Simulation summary

- SrPtAu (space group Imma, orthorhombic): r2SCAN unscreened free-electron (Drude) plasma energy 3.51 eV, minimum unscreened ħω_p over polarizations 3.31 eV, first (lowest) plasmon energy 21.67 eV, −ε′/ε″ (633 nm) 0.45, solar absorptance α$_{s}$ (opaque) 39 %, VLT (10 nm film) 29 %
- La$_{2}$MgAl (space group Imm2, orthorhombic): r2SCAN unscreened free-electron (Drude) plasma energy 3.40 eV, minimum unscreened ħω_p over polarizations 2.66 eV, first (lowest) plasmon energy 11.42 eV, −ε′/ε″ (633 nm) 0.39, solar absorptance α$_{s}$ (opaque) 36 %, VLT (10 nm film) 22 %
- Sc$_{4}$Ni$_{3}$Ir (space group Pmmm, orthorhombic): r2SCAN unscreened free-electron (Drude) plasma energy 5.50 eV, minimum unscreened ħω_p over polarizations 5.07 eV, first (lowest) plasmon energy 13.19 eV, −ε′/ε″ (633 nm) 0.29, solar absorptance α$_{s}$ (opaque) 41 %, VLT (10 nm film) 48 %
- Ti8Bi (space group I4/mmm): r2SCAN unscreened free-electron (Drude) plasma energy 2.57 eV, minimum unscreened ħω_p over polarizations 2.44 eV, first (lowest) plasmon energy 16.99 eV, −ε′/ε″ (633 nm) 0.09, solar absorptance α$_{s}$ (opaque) 42 %, VLT (10 nm film) 24 %
- Mg$_{2}$Pt$_{8}$As (space group P4/mmm, tetragonal): r2SCAN unscreened free-electron (Drude) plasma energy 4.61 eV, minimum unscreened ħω_p over polarizations 4.16 eV, first (lowest) plasmon energy 19.74 eV, −ε′/ε″ (633 nm) 0.38, solar absorptance α$_{s}$ (opaque) 34 %, VLT (10 nm film) 15 %
- LaAg$_{2}$Zn (space group Fm$\bar{3}$m, cubic): r2SCAN unscreened free-electron (Drude) plasma energy 5.09 eV, first (lowest) plasmon energy 11.17 eV, −ε′/ε″ (633 nm) 0.99, solar absorptance α$_{s}$ (opaque) 36 %, VLT (10 nm film) 42 %, mean imaginary part of the interband dielectric function from 800 to 2500 nm 26
- SrY$_{6}$Te$_{8}$ (space group Fm$\bar{3}$m, cubic): r2SCAN+rVV10 unscreened free-electron (Drude) plasma energy 3.90 eV, first (lowest) plasmon energy 15.42 eV, solar absorptance α$_{s}$ (opaque) 62 %, VLT (10 nm film) 79 %, mean imaginary part of the interband dielectric function from 800 to 2500 nm 3.1
- WCr2Ga (space group P4/mmm): r2SCAN unscreened free-electron (Drude) plasma energy 2.72 eV, minimum unscreened ħω_p over polarizations 2.13 eV, first (lowest) plasmon energy 21.45 eV, solar absorptance α$_{s}$ (opaque) 47 %, VLT (10 nm film) 13 %, bandwidth of hyperbolic dispersion 0.00 eV
- CaRuIrGe2 (space group I-4m2): r2SCAN unscreened free-electron (Drude) plasma energy 3.77 eV, minimum unscreened ħω_p over polarizations 3.47 eV, first (lowest) plasmon energy 15.40 eV, solar absorptance α$_{s}$ (opaque) 53 %, VLT (10 nm film) 32 %, bandwidth of hyperbolic dispersion 0.00 eV
- LaRu$_{2}$In$_{2}$B (space group P4/mmm, tetragonal): r2SCAN unscreened free-electron (Drude) plasma energy 2.62 eV, minimum unscreened ħω_p over polarizations 2.44 eV, first (lowest) plasmon energy 8.68 eV, solar absorptance α$_{s}$ (opaque) 51 %, VLT (10 nm film) 31 %, bandwidth of hyperbolic dispersion 0.00 eV
- Ca2Au4Zn3 (space group Cmce): r2SCAN unscreened free-electron (Drude) plasma energy 4.39 eV, minimum unscreened ħω_p over polarizations 3.53 eV, first (lowest) plasmon energy 8.69 eV, −ε′/ε″ (633 nm) 1.2, solar absorptance α$_{s}$ (opaque) 25 %, VLT (10 nm film) 30 %
- Dy$_{2}$Tl (space group Pmmn, orthorhombic): r2SCAN unscreened free-electron (Drude) plasma energy 2.06 eV, minimum unscreened ħω_p over polarizations 1.99 eV, first (lowest) plasmon energy 12.54 eV, −ε′/ε″ (633 nm) 0.00, solar absorptance α$_{s}$ (opaque) 47 %, VLT (10 nm film) 28 %
- Mg$_{3}$Pt$_{2}$Sn$_{2}$ (space group P6$_{3}$/mmc, hexagonal): r2SCAN unscreened free-electron (Drude) plasma energy 5.02 eV, minimum unscreened ħω_p over polarizations 3.85 eV, first (lowest) plasmon energy 14.45 eV, −ε′/ε″ (633 nm) 0.29, solar absorptance α$_{s}$ (opaque) 35 %, VLT (10 nm film) 23 %
- IrZn$_{6}$ (space group Cmmm, orthorhombic): r2SCAN unscreened free-electron (Drude) plasma energy 5.31 eV, minimum unscreened ħω_p over polarizations 4.37 eV, first (lowest) plasmon energy 14.50 eV, solar absorptance α$_{s}$ (opaque) 42 %, VLT (10 nm film) 32 %, bandwidth of hyperbolic dispersion 0.00 eV
- Y6Sb2As3Te (space group C2/m): r2SCAN+rVV10 unscreened free-electron (Drude) plasma energy 3.15 eV, minimum unscreened ħω_p over polarizations 3.01 eV, first (lowest) plasmon energy 0.84 eV, width of the transparent region above the plasmon frequency 0.18 eV, solar absorptance α$_{s}$ (opaque) 63 %, VLT (10 nm film) 40 %
- LaAu2Ga2 (space group I4/mmm): r2SCAN unscreened free-electron (Drude) plasma energy 5.40 eV, minimum unscreened ħω_p over polarizations 4.12 eV, first (lowest) plasmon energy 13.10 eV, −ε′/ε″ (633 nm) 0.56, solar absorptance α$_{s}$ (opaque) 37 %, VLT (10 nm film) 30 %